First-principles data

[r2SCAN with the coupling to phonons] Zr2CO in R-3m, spin-orbit: if heavy: γ (r2SCAN, with SOC correction if any) = 3.59 mJ/(mol K²)
[r2SCAN with the coupling to phonons] Nb₄CP₃ in #194, spin-orbit: if heavy: γ (r2SCAN, with SOC correction if any) = 6.44 mJ/(mol K²)
[r2SCAN with the coupling to phonons] BeV₂Si₃ in #20, spin-orbit: if heavy: γ (r2SCAN, with SOC correction if any) = 7.62 mJ/(mol K²)
[r2SCAN with the coupling to phonons] Sc3ZrN4 in Pm-3m, spin-orbit: if heavy: γ (r2SCAN, with SOC correction if any) = 3.15 mJ/(mol K²)
[r2SCAN with the coupling to phonons] CaMgB4 in P6/mmm, spin-orbit: if heavy: γ (r2SCAN, with SOC correction if any) = 7.21 mJ/(mol K²)
[r2SCAN with the coupling to phonons] ZrGeSi in C2/c: γ (r2SCAN, with SOC correction if any) = 3.19 mJ/(mol K²)